First-principles data

## LaY7O12 in C2/c, No. 15
DFT (r2SCAN) results
me* along b: 0.65 m₀
electron mass in a direction 3° away from the perpendicular to the b–c plane: 0.65 m₀
effective mass mn* for electrons 3° away from the c axis: 0.68 m₀

## Cd2ScNbO6 in P21/c, No. 14
DFT (r2SCAN) results
electron effective mass at 2° from the a axis: 0.33 m₀
effective electron mass at 2° to the ab-plane normal: 0.48 m₀
me* along b: 0.70 m₀

## CsGdNiO3 in Cmcm, No. 63
r2SCAN+U results
electron effective mass me* along the a direction: 2.7 m₀
me* along b: 11 m₀
electron effective mass along c: 50 m₀

## CsBaAu3H6 in R3, No. 146
DFT (r2SCAN) results
effective mass of electrons in the (001) plane: 0.42 m₀
electron effective mass along c: 1.2 m₀

## SrYAgSe3 in Pnma, No. 62
r2SCAN+rVV10 results
me* along b: 0.42 m₀
electron effective mass along c: 1.1 m₀
electron effective mass me* along the a direction: 1.3 m₀

## Cs2NpO4 in I4/mmm, No. 139
DFT (r2SCAN) results
effective mass of electrons in the (001) plane: 1.5 m₀

## CsBe2MoF8 in R-3
r2SCAN+U results
effective mass of electrons in the (001) plane: 46 m₀

## KInVCl6 in P-31c, No. 163
r2SCAN+U+rVV10 results
effective mass of electrons in the (001) plane: 1.1 m₀
electron effective mass along c: 1.8 m₀

## FeBr3 in R-3, No. 148
r2SCAN+U+rVV10 results
effective mass of electrons in the (001) plane: 3.9 m₀

## Rb2K3TlBr6 in C2/m, No. 12
r2SCAN+rVV10 results
me* along b: 0.40 m₀
effective mass mn* for electrons 2° away from the c axis: 0.86 m₀
electron mass in a direction 2° away from the perpendicular to the b–c plane: 7.8 m₀

## FeAl3 in P42/mnm, No. 136
DFT (r2SCAN) results
effective mass of electrons in the (001) plane: 1.6 m₀
electron effective mass along c: 0.84 m₀

## K2LaPuO4 in P2/m
DFT (r2SCAN) results
electron effective mass me* along the a direction: 2.7 m₀
me* along b: 4.5 m₀
conduction-band effective mass normal to the (001) plane: 9.5 m₀

## SrNdCuS3 in Pnma, No. 62
DFT (r2SCAN) results
me* along b: 0.37 m₀
electron effective mass me* along the a direction: 1.0 m₀
electron effective mass along c: 1.1 m₀

## β2-Na2ThF6
DFT (r2SCAN) results
electron effective mass along c: 8.4 m₀

## Tl2CdMnCl6 in R-3, No. 148
r2SCAN+U+rVV10 results
effective mass of electrons in the (001) plane: 0.54 m₀
electron effective mass along c: 0.45 m₀

## Ag2ZrCl6 in R-3, No. 148
r2SCAN+rVV10 results
effective mass of electrons in the (001) plane: 1.9 m₀
electron effective mass along c: 6.8 m₀